Computed values

r²SCAN+SOC run on LaZnGa (Ima2, no. 46) finished: unit cell volume (12 atoms) = 270.3 Å³, volume per atom = 22.52 Å³
r²SCAN run on DyRhIn (P-62m, no. 189) finished: unit cell volume = 188.2 Å³, number of formula units Z = 3, volume per atom = 20.91 Å³
PET-MAD-S 1.6+D3(BJ) (machine-learned potential) run on RbBS3 (P21/c, no. 14) finished: unit cell volume = 453.4 Å³, number of formula units Z = 4, volume per atom = 22.67 Å³
r²SCAN+rVV10 run on YZrNi4Ga2 (P-6m2, no. 187) finished: unit cell volume (Z = 1) = 120.7 Å³
rev-vdW-DF2 run on WMo2ReS8 (Pmm2, no. 25) finished: unit cell volume = 213.7 Å³, number of formula units Z = 1
r²SCAN+rVV10 run on ZrAsTe (Immm, no. 71) finished: unit cell volume (12 atoms) = 285.0 Å³
PBE+D3 run on K2PbZnAs2 (P-6m2, no. 187) finished: unit cell volume (Z = 1) = 189.6 Å³
GGA-PBEsol run on In6S2Te7 (C2/m, no. 12) finished: unit cell volume = 845.8 Å³, number of atoms in the cell = 30, volume per atom = 28.19 Å³